First-principles data

When rock-salt titanium monoboride in Fm-3m, cubic is calculated with PW91, the unit cell volume is 93.04 Å³, the number of atoms in the cell is 8 and the volume per atom is 11.63 Å³.
When tetragonal Cu3Zr4 in I4/mmm, tetragonal is calculated with EAM (force field), the cell volume (Z = 2) is 242.6 Å³.
We ran PET-OMat-S (machine-learned potential) on α-copper indium diselenide and found that its cell volume V is 405.8 Å³, its number of atoms in the cell is 16 and its volume per atom is 25.36 Å³.
When orthorhombic lead aluminate in Ama2, orthorhombic is calculated with DFT-r2SCAN, the unit cell volume is 398.2 Å³ and the number of formula units Z is 4.
When tetragonal Ga2YLaO6 in P4/mmm, tetragonal is calculated with DFT-PBEsol, the unit cell volume (10 atoms) is 112.2 Å³.
We ran DFT-HSE06 on rhombohedral Zn4CdSe4Te in R3m, rhombohedral and found that its volume of the unit cell (hexagonal axes) is 760.8 Å³ and its number of formula units Z is 3.
We ran PBE+D3 on AuBr in P42/ncm and found that its unit cell volume (8 atoms) is 210.0 Å³.
We ran DFT-PBEsol on orthorhombic In2AuNi2Pd in Cmmm, orthorhombic and found that its cell volume V (Z = 2) is 208.6 Å³.
When tetragonal Ga2PAs in P-4m2, tetragonal is calculated with DFT-PBEsol, the volume of the conventional unit cell is 170.7 Å³ and the number of formula units Z is 2.
When tetragonal CuNiZr in I4mm, tetragonal is calculated with DFT-PBEsol, the unit cell volume is 86.80 Å³ and the number of atoms in the cell is 6.
When Heusler InNi2Zr in Fm-3m, cubic is calculated with LAK, the volume of the conventional unit cell (Z = 4) is 259.9 Å³.
When cubic argon in Pm-3n, cubic is calculated with HSE06+D3 (remark: doubtful: two programs disagree under rVV10), the cell volume (8 atoms) is 362.1 Å³ and the volume per atom is 45.26 Å³.
We ran DFT-PBE on cubic Sn3Ag in Pm-3m, cubic and found that its volume of the unit cell (4 atoms) is 101.8 Å³.
We ran r2SCAN+SOC on rhombohedral SnAg5 in R32, rhombohedral and found that its cell volume V (hexagonal axes) is 327.7 Å³ and its number of atoms in the cell is 18.
We ran DFT-HSE06 on tetragonal AlIn2As3 in I4/mmm, tetragonal and found that its volume of the conventional unit cell is 255.8 Å³, its number of formula units Z is 2 and its volume per atom is 21.32 Å³.
We ran DFT-HSE06 on orthorhombic InMg2N in Cmcm, orthorhombic and found that its conventional cell volume (16 atoms) is 269.9 Å³.